Computed values

Within r²SCAN, InGaAl3Sb5 (space group #44) is found to have a volume of the conventional unit cell of 608.3 Å³ and a number of atoms in the cell of 20.
Ga4PAsSb2 (space group Pmm2) was studied in r²SCAN, where its volume of the conventional unit cell (8 atoms) equals 199.8 Å³.
Within HSE, Ti4NiAg (space group #123) is found to have a volume of the conventional unit cell of 94.64 Å³ and a number of atoms in the cell of 6.
Within GGA-PBEsol, B3As2Sb (space group #156) is found to have a volume of the conventional unit cell (6 atoms) of 89.88 Å³ and a volume per atom of 14.98 Å³.
Within SevenNet-l3i5 (machine-learned potential), SrCa2F6 (space group #164) is found to have a volume of the conventional unit cell of 134.1 Å³ and a number of atoms in the cell of 9.
CaIn2O4 (space group #227) was studied in SevenNet-l3i5+D3(BJ) (machine-learned potential), where its volume of the conventional unit cell (Z = 8) equals 811.5 Å³ and its volume per atom equals 14.49 Å³.
cadmoselite (CdSe) was studied in PBE+D3(BJ), where its volume of the conventional unit cell equals 115.3 Å³ and its number of atoms in the cell equals 4.
ZnN4H8Cl2 (space group C2/m) was studied in GGA-PBEsol, where its volume of the conventional unit cell (Z = 2) equals 275.2 Å³.
Within GGA-PBEsol, Mg3ZnO4 (space group #65) is found to have a volume of the conventional unit cell (16 atoms) of 151.1 Å³ and a volume per atom of 9.442 Å³.
Within MS-PBEl, BaSrBiSbO6 (space group #216) is found to have a volume of the conventional unit cell (40 atoms) of 635.2 Å³ and a volume per atom of 15.88 Å³.
Within r2SCAN+rVV10, (SOCl2)(PO2Cl3) (space group #1) is found to have a volume of the conventional unit cell (10 atoms) of 223.4 Å³.
antifluorite Na2S (space group Fm-3m) was studied in GGA-PBE, where its volume of the conventional unit cell (Z = 4) equals 283.6 Å³.
CoIrGeSi (space group Pmn21) was studied in LDA, where its volume of the conventional unit cell (8 atoms) equals 106.3 Å³.
ScInAlN3 (space group #156) was studied in SevenNet-l3i5 (machine-learned potential), where its volume of the conventional unit cell equals 164.5 Å³ and its number of formula units Z equals 2.
Within SevenNet-0 (machine-learned potential), VIr2TeSe5 (space group Cm) is found to have a volume of the conventional unit cell (18 atoms) of 374.5 Å³.
In5GaP4Sb2 (space group #25) was studied in GGA-PBEsol, where its volume of the conventional unit cell (12 atoms) equals 327.1 Å³.